DFT results

Formula  Symmetry  Case  Method  Remark  Result
monoclinic RbHS2O7  P21/c, #14  -  DFT (r2SCAN)  -  energy of formation -1.5 eV/atom
tetragonal HfCoGe2  P4/nmm, #129  +1.5% isotropic strain within the (110) plane  DFT (r2SCAN)  -  lattice constant a 3.787 Å; lattice constant c 8.906 Å; density 9.953 g/cm³; mean distance to the nearest neighbour 2.532 Å; shortest distance from Ge to its first shell of neighbours 2.348 Å; longest distance from Ge to its first shell of neighbours 2.901 Å
AlGaN (Al fraction 0.6875)/AlGaN (Al fraction 0.4375) heterojunction grown on AlN(0001)  -  -  HSE06 + SOC  -  electron barrier from the first layer into the second -0.343 eV; computed first layer's gap 4.80 eV; computed second layer's gap 4.26 eV
monoclinic SiTeSe  P21/c, #14  -  r2SCAN+rVV10  -  computed least direct gap 1.67 eV
rhombohedral MgAlInGeO6  R3, #146  -  r2SCAN+rVV10  -  computed band gap 3.8 eV
non-crystalline Hf-Al-Si-O (cation ratio Hf:Al:Si = 39:34:27)  -  -  r2SCAN+rVV10  a learned potential made the glass  Cahill-Pohl minimum thermal conductivity at 300 K 1.0 W/(m K); Cahill-Pohl minimum thermal conductivity at high temperature 1.2 W/(m K); longitudinal speed of sound 5.46 km/s; transverse speed of sound 2.95 km/s
triclinic CeHf7O16  P-1, #2  temp. 600 K  DFT (r2SCAN)  -  lattice thermal conductivity within one 100 nm grain (a) 2.8 W/(m K); lattice thermal conductivity within one 100 nm grain (b) 2.7 W/(m K); lattice thermal conductivity within one 100 nm grain (c) 2.5 W/(m K)
tetragonal TaRuCu2  I4/mmm, #139  -  DFT (r2SCAN)  -  mean Bader charge (Ta) 1.30 e; mean Bader charge (Ru) -0.84 e; mean Bader charge (Cu) -0.23 e